Simulation summary

compound  space group  case  method  remark  result
Si(111)/CoSi2(111) heterointerface of type B with Sn atoms occupying Si sites  -  1.95 × 10¹⁴ atoms per square centimeter  r2SCAN meta-GGA  the contact is strongly strained; an idealized interface; this method failed its lab check  segregation energy (from the interior of Si) -0.31 eV; segregation energy (from the interior of CoSi2) -1.07 eV; partition energy (inside CoSi2 less inside Si) 0.77 eV
magnesium cadmium oxide MgCdO2  R3m, #160  -  r2SCAN meta-GGA  -  bulk over shear modulus 3.71; longitudinal sound speed 5.48 km/s; transverse sound speed 2.44 km/s; mean sound speed 2.76 km/s; Debye temperature 341 K; minimum lattice thermal conductivity 1.0 W/(m K)
Pb (001) bonded to baddeleyite-type ZrO2 (−111)  -  -  r2SCAN+rVV10 with HSE06 band edges  -  electron barrier 1.19 eV
calcium antimonide CaSb  P63/mmc, #194  +3% (0001) biaxial strain  DFT (PBEsol)  -  calculated band gap 0.00 eV
cesium iridium antimonide Cs2Ir3Sb3  P63/mcm, #193  -  r2SCAN+rVV10  -  calculated band gap 0.99 eV
calcium gallium germanide CaGa2Ge  Pnma, #62  -  r2SCAN meta-GGA  -  absorption of a small sphere in water (400 to 700 nm) 12 μm²/μm³; absorption of a small sphere in water (700 to 1350 nm) 3.0 μm²/μm³
Br2Mg2Se  R-3m, #166  calculated at 300 K  r2SCAN+rVV10  -  cubic forces at classical thermal displacements percent of harmonic 22; four phonon percent of heat carrying phonons scattering 7; tunnelling percent of conductivity 4
ErCoGe  Pnma  -  r2SCAN meta-GGA  metallic, and in good metals electrons carry most of the heat  bulk over shear modulus 1.44; longitudinal sound speed 4.49 km/s; transverse sound speed 2.70 km/s; mean sound speed 2.98 km/s; Debye temperature 344 K; minimum lattice thermal conductivity 0.83 W/(m K)